Computed values

1. Cr<sub>2</sub>NiO<sub>6</sub>Sn [No. 146]: r²SCAN+rVV10 (remark: another spin order may be lower) magnetic moment per formula unit 4.0 μB
2. LaTiRu2O6 [R3]: PBE (remark: another spin order may be lower) magnetic moment per formula unit 1.00 μB